| Compound | Space group | Functional | Result |
|---|---|---|---|
| monoclinic Ni<sub>7</sub>Si<sub>8</sub> | P2/m, No. 10 | r2SCAN | plasma energy ħω_p 4.25 eV; v<sub>F</sub>,rms 5.27 ×10⁵ m/s; resistivity–mean free path product (ρλ) 15.3 ×10⁻¹⁶ Ω m²; ω<sub>p</sub>,min 2.35 eV; largest principal value of ω<sub>p</sub> 5.79 eV; ρλ along the most favorable axis 8.83 ×10⁻¹⁶ Ω m² |
| La2Ni3AgGe4 | P-4m2 | r2SCAN | plasma energy ħω_p 4.48 eV; v<sub>F</sub>,rms 5.32 ×10⁵ m/s; resistivity–mean free path product (ρλ) 13.3 ×10⁻¹⁶ Ω m²; ω<sub>p</sub>,min 3.62 eV; largest principal value of ω<sub>p</sub> 4.86 eV; ρλ along the most favorable axis 11.2 ×10⁻¹⁶ Ω m² |
| orthorhombic Cu<sub>5</sub>Ga<sub>3</sub> | Cmcm, No. 63 | r2SCAN | plasma energy ħω_p 6.96 eV; v<sub>F</sub>,rms 11.2 ×10⁵ m/s; resistivity–mean free path product (ρλ) 11.9 ×10⁻¹⁶ Ω m²; ω<sub>p</sub>,min 6.04 eV; largest principal value of ω<sub>p</sub> 7.62 eV; ρλ along the most favorable axis 10.0 ×10⁻¹⁶ Ω m² |
| trigonal CuInS<sub>2</sub> (copper indium sulfide) | P3m1, No. 156 | r2SCAN | plasma energy ħω_p 0.69 eV; v<sub>F</sub>,rms 1.85 ×10⁵ m/s; resistivity–mean free path product (ρλ) 222 ×10⁻¹⁶ Ω m²; ω<sub>p</sub>,min 0.62 eV; largest principal value of ω<sub>p</sub> 0.73 eV; ρλ along the most favorable axis 190 ×10⁻¹⁶ Ω m² |
| Ca2ScHfO6 | P21/c | r2SCAN | plasma energy ħω_p 1.21 eV; v<sub>F</sub>,rms 0.95 ×10⁵ m/s; resistivity–mean free path product (ρλ) 35.3 ×10⁻¹⁶ Ω m²; ω<sub>p</sub>,min 0.94 eV; largest principal value of ω<sub>p</sub> 1.51 eV; ρλ along the most favorable axis 23.3 ×10⁻¹⁶ Ω m² |
| tetragonal Sr<sub>2</sub>Ir<sub>4</sub>ZnSb<sub>3</sub> | P-4m2, No. 115 | r2SCAN | plasma energy ħω_p 3.24 eV; v<sub>F</sub>,rms 3.66 ×10⁵ m/s; resistivity–mean free path product (ρλ) 20.8 ×10⁻¹⁶ Ω m²; ω<sub>p</sub>,min 2.37 eV; largest principal value of ω<sub>p</sub> 3.60 eV; ρλ along the most favorable axis 17.2 ×10⁻¹⁶ Ω m² |
| monoclinic MnPdTe<sub>4</sub> | C2/m, No. 12 | r2SCAN+rVV10 | plasma energy ħω_p 3.51 eV; v<sub>F</sub>,rms 5.58 ×10⁵ m/s; resistivity–mean free path product (ρλ) 24.0 ×10⁻¹⁶ Ω m²; ω<sub>p</sub>,min 3.10 eV; largest principal value of ω<sub>p</sub> 3.74 eV; ρλ along the most favorable axis 20.4 ×10⁻¹⁶ Ω m² |
| monoclinic PdPtBi | C2/m, No. 12 | r2SCAN | plasma energy ħω_p 5.29 eV; v<sub>F</sub>,rms 6.53 ×10⁵ m/s; resistivity–mean free path product (ρλ) 12.1 ×10⁻¹⁶ Ω m²; ω<sub>p</sub>,min 5.02 eV; largest principal value of ω<sub>p</sub> 5.58 eV; ρλ along the most favorable axis 11.2 ×10⁻¹⁶ Ω m² |
| cubic VFeCoSn | F-43m, No. 216 | r2SCAN | plasma energy ħω_p 2.72 eV; v<sub>F</sub>,rms 2.87 ×10⁵ m/s; resistivity–mean free path product (ρλ) 21.3 ×10⁻¹⁶ Ω m²; spin polarization of the current 71 % |
| orthorhombic YZr<sub>2</sub>Ga | Cmcm, No. 63 | r2SCAN | plasma energy ħω_p 2.93 eV; v<sub>F</sub>,rms 2.84 ×10⁵ m/s; resistivity–mean free path product (ρλ) 17.6 ×10⁻¹⁶ Ω m²; ω<sub>p</sub>,min 2.28 eV; largest principal value of ω<sub>p</sub> 3.27 eV; ρλ along the most favorable axis 14.6 ×10⁻¹⁶ Ω m² |
| tetragonal YScAs<sub>2</sub> | P4/mmm, No. 123 | r2SCAN | plasma energy ħω_p 1.93 eV; v<sub>F</sub>,rms 5.91 ×10⁵ m/s; resistivity–mean free path product (ρλ) 81.5 ×10⁻¹⁶ Ω m²; ω<sub>p</sub>,min 1.83 eV; largest principal value of ω<sub>p</sub> 2.11 eV; ρλ along the most favorable axis 70.1 ×10⁻¹⁶ Ω m² |
| orthorhombic LaRhSb | Pnma, No. 62 | r2SCAN | plasma energy ħω_p 2.94 eV; v<sub>F</sub>,rms 3.23 ×10⁵ m/s; resistivity–mean free path product (ρλ) 19.5 ×10⁻¹⁶ Ω m²; ω<sub>p</sub>,min 2.53 eV; largest principal value of ω<sub>p</sub> 3.60 eV; ρλ along the most favorable axis 12.7 ×10⁻¹⁶ Ω m² |
| orthorhombic ScTaP | Pnma, No. 62 | r2SCAN | plasma energy ħω_p 3.04 eV; v<sub>F</sub>,rms 3.94 ×10⁵ m/s; resistivity–mean free path product (ρλ) 21.5 ×10⁻¹⁶ Ω m²; ω<sub>p</sub>,min 2.15 eV; largest principal value of ω<sub>p</sub> 3.47 eV; ρλ along the most favorable axis 15.1 ×10⁻¹⁶ Ω m² |
| tetragonal ScAg<sub>8</sub> | I4/mmm, No. 139 | r2SCAN | plasma energy ħω_p 4.94 eV; v<sub>F</sub>,rms 6.31 ×10⁵ m/s; resistivity–mean free path product (ρλ) 13.8 ×10⁻¹⁶ Ω m²; ω<sub>p</sub>,min 4.74 eV; largest principal value of ω<sub>p</sub> 5.32 eV; ρλ along the most favorable axis 12.6 ×10⁻¹⁶ Ω m² |
| hexagonal SrZn<sub>2</sub>Al<sub>3</sub> | P6/mmm, No. 191 | r2SCAN | plasma energy ħω_p 6.37 eV; v<sub>F</sub>,rms 8.69 ×10⁵ m/s; resistivity–mean free path product (ρλ) 11.1 ×10⁻¹⁶ Ω m²; ω<sub>p</sub>,min 6.30 eV; largest principal value of ω<sub>p</sub> 6.50 eV; ρλ along the most favorable axis 11.0 ×10⁻¹⁶ Ω m² |
| NiAlON | P4/nmm | r2SCAN | plasma energy ħω_p 1.37 eV; v<sub>F</sub>,rms 2.17 ×10⁵ m/s; resistivity–mean free path product (ρλ) 65.3 ×10⁻¹⁶ Ω m²; ω<sub>p</sub>,min 0.72 eV; largest principal value of ω<sub>p</sub> 1.60 eV; ρλ along the most favorable axis 48.2 ×10⁻¹⁶ Ω m² |